First-principles data

crystal & space group & method & remark & result \\
\hline
ordered Si0.5Ge0.5C7 & Imm2 & PBE & - & unit cell volume (32 atoms) 227.9 Å³ \\
MgHgCd2Se4 & I-42m & r2SCAN & - & conventional cell volume 453.3 Å³; number of formula units Z 2 \\
Rh2GeSb & Pmc21 & r2SCAN & - & unit cell volume (Z = 2) 136.4 Å³ \\
ordered FeS0.5Se0.5 & P4mm & PBE+D3(BJ) & doubtful & unit-cell volume (4 atoms) 66.13 Å³ \\